First-principles data

Q: What does optB86b-vdW give for Y3N2 (R-3m)?
A: The net magnetic moment is 0.00 μB/formula unit.

Task: estimate the vdW-DF-cx result for SbTe2S6 (C2/m).
Answer: net magnetic moment 0.00 μB/formula unit

Task: estimate the rev-vdW-DF2 result for PtMnSTe (R3m) (remark: another spin order may be lower).
Answer: net magnetic moment 3.17 μB/formula unit

Task: estimate the vdW-DF-C09 result for LiCrBr4 (P2/m) (remark: other calculations of this phase find no net moment).
Answer: net magnetic moment 3.0 μB/formula unit

Q: What does DFT-PBEsol give for L10 iron platinum (P4/mmm)?
A: The net magnetic moment is 3.20 μB/formula unit.

Task: estimate the revTPSS result for Ta4CoC2 (Cmcm).
Answer: net magnetic moment 0.00 μB/formula unit

Task: estimate the r2SCAN+rVV10 result for beta-antimony tribromide.
Answer: net magnetic moment 0.00 μB/formula unit

Q: What does DFT-PBE give for Sc2Pd (I4/mcm)?
A: The net magnetic moment is 0.8 μB/formula unit.

Task: estimate the r2SCAN+rVV10 result for K2MnU2Se6 (C2/m).
Answer: net magnetic moment 9.00 μB/formula unit

Task: estimate the DFT-r2SCAN result for Ir2B (P6_3/mmc).
Answer: net magnetic moment 0.00 μB/formula unit

Q: What does DFT-r2SCAN give for Ti8Ru13Ge7 (P1)?
A: The net magnetic moment is 0.00 μB/formula unit.

Task: estimate the PBEsol+SOC result for MnCu2TeO6 (R3).
Answer: net magnetic moment 2.95 μB/formula unit